According to DFT (r2SCAN), Ca3Ta2O8 (C2/c) has a r.m.s. amplitude of vibration of oxygen parallel to the a axis at 298 K of 0.112 angstrom, a b-axis RMS displacement of O at 298 K of 0.092 angstrom and a u_rms of O along c at 298 K of 0.097 angstrom. At the DFT (r2SCAN) level, K3AuGe4 (Pmmn, no. 59) shows a per-atom electron population of the occupied Ge(4p) states of 2.9 and an occupied Ge 4p band centre relative to the VBM of -2.13 eV. According to PBEsol+DMFT, Cr4TiSe8 (P-3m1, no. 164) has a largest persistent d-electron local moment in the paramagnet of 3.236 μ_B and a largest instantaneous d-shell moment m_inst of 3.483 μ_B. At the DFT (r2SCAN) level, Ca4MgAg (P4/mmm) shows a partial DOS of Ca 3d states at E_F per eV and Ca atom of 0.84 and a partial DOS of Ag 4d states at E_F per eV and Ag atom of 0.028.